compound & symmetry & case & functional & remark & result \\
\hline
orthorhombic Ti3B3N & Cmcm, #63 & (001) face, 6.0 Å thick & r2SCAN+D3(BJ)-ATM & - & N(E) within ~0.2 eV of EF 0.433 states/eV per atom \\
cubic TiFeRhAl & F-43m, #216 & V_{Fe} defect, growth conditions giving the lowest defect formation energy & r2SCAN with HSE06 band edges & further charges may be stable & E_f(q = -2, EF = E_VBM) 1.56 eV \\
monoclinic Fe(NH3)2C2O4 & C2/c, #15 & - & r2SCAN+U+rVV10 & - & % change in a per 1% change in cell volume 0.45; per cent change in b-axis length for a unit-cell volume change of 1 per cent 0.64; linear strain along c (%) per 1% increase in volume 0.16 \\
Y2Zn2AsSbO2 & P4mm & - & PBEsol & - & frequency of the lowest Γ-point optical mode (negative values denote imaginary frequencies) 57.60 cm⁻¹; κL perpendicular to c at 300 K 3.732 W/mK \\